Calculated properties

Q: What does DFT (r2SCAN) give for Sc2Pb3O6 in I4/mmm, No. 139?
A: The conventional cell volume is 339.9 Å³ and the number of atoms in the cell is 22.

Q: What does HSE06+D3(BJ) give for Nb2O5 in Pmmn?
A: The conventional cell volume (Z = 2) is 191.4 Å³.